Computed values

| formula | symmetry | theory | result |
|---|---|---|---|
| C10H18N8NiO2 | P-1 | r²SCAN+rVV10 | stiffness coefficient c11 31.2 GPa; stiffness coefficient c12 13.7 GPa; stiffness coefficient c13 12.6 GPa; stiffness coefficient c22 42.0 GPa; stiffness coefficient c23 6.5 GPa; stiffness coefficient c33 14.7 GPa |
| Al1 Ba4 Nb1 O8 | P2₁/c | r²SCAN | stiffness coefficient c44 37.8 GPa; stiffness coefficient c55 42.1 GPa; stiffness coefficient c66 39.5 GPa; stiffness coefficient c15 1.8 GPa; stiffness coefficient c25 -2.4 GPa; stiffness coefficient c35 17.3 GPa |
| Ni3Bi2S2 | C2/m | r²SCAN | stiffness coefficient c46 6.1 GPa |
| C₂₈H₂₀Cl₆FeN₄ | P-1 | r²SCAN+rVV10 | stiffness coefficient c11 23.3 GPa; stiffness coefficient c12 7.6 GPa; stiffness coefficient c13 7.3 GPa; stiffness coefficient c22 20.9 GPa; stiffness coefficient c23 11.4 GPa; stiffness coefficient c33 18.9 GPa |
| Mo13 V2 | P-1 | r²SCAN | stiffness coefficient c11 438 GPa; stiffness coefficient c12 169 GPa; stiffness coefficient c13 183 GPa; stiffness coefficient c22 430 GPa; stiffness coefficient c23 192 GPa; stiffness coefficient c33 415 GPa |
| Au6 In1 Sr12 | Im-3 | r²SCAN | stiffness coefficient c11 39.1 GPa; stiffness coefficient c12 12.7 GPa; stiffness coefficient c44 5.5 GPa |
| Ge5 Ir3 Tb2 | Ibam | r²SCAN | stiffness coefficient c11 237 GPa; stiffness coefficient c12 124 GPa; stiffness coefficient c13 119 GPa; stiffness coefficient c22 261 GPa; stiffness coefficient c23 110 GPa; stiffness coefficient c33 199 GPa |
| TaIrGa | P-6m2 | r²SCAN | stiffness coefficient c11 447 GPa; stiffness coefficient c12 221 GPa; stiffness coefficient c13 97.4 GPa; stiffness coefficient c33 485 GPa; stiffness coefficient c44 79.1 GPa |
| Al1 As1 S4 | I222 | r²SCAN+rVV10 and r²SCAN | stiffness coefficient c44 9.8 GPa; stiffness coefficient c55 5.9 GPa; stiffness coefficient c66 0.8 GPa |
| Bi2 Cu1 O6 Ti1 | P2₁/c | r²SCAN | stiffness coefficient c46 -1.1 GPa |
| In1 Ni2 Sb1 Zr2 | I-42d | r²SCAN | stiffness coefficient c11 251 GPa; stiffness coefficient c12 69.0 GPa; stiffness coefficient c13 69.9 GPa; stiffness coefficient c33 246 GPa; stiffness coefficient c44 69.7 GPa; stiffness coefficient c66 70.3 GPa |
| Ag2 Mg1 Y1 | P6₃/mmc | r²SCAN | stiffness coefficient c11 102 GPa; stiffness coefficient c12 57.9 GPa; stiffness coefficient c13 51.3 GPa; stiffness coefficient c33 119 GPa; stiffness coefficient c44 25.2 GPa |
| B2 Co1 Fe1 | Pmn2₁ | r²SCAN | stiffness coefficient c44 128 GPa; stiffness coefficient c55 205 GPa; stiffness coefficient c66 181 GPa |
| Te6 Zr5 | P-3m1 | r²SCAN+rVV10 | stiffness coefficient c11 130 GPa; stiffness coefficient c12 44.1 GPa; stiffness coefficient c13 59.8 GPa; stiffness coefficient c33 116 GPa; stiffness coefficient c44 67.7 GPa; stiffness coefficient c14 2.9 GPa |
| S3 Ti2 | Cc | r²SCAN | stiffness coefficient c11 160 GPa; stiffness coefficient c12 35.1 GPa; stiffness coefficient c13 47.8 GPa; stiffness coefficient c22 161 GPa; stiffness coefficient c23 47.6 GPa; stiffness coefficient c33 148 GPa |
| Ca1 Na4 Se6 Si2 | C2 | r²SCAN | stiffness coefficient c44 14.3 GPa; stiffness coefficient c55 21.0 GPa; stiffness coefficient c66 18.3 GPa; stiffness coefficient c15 -0.5 GPa; stiffness coefficient c25 2.1 GPa; stiffness coefficient c35 -1.2 GPa |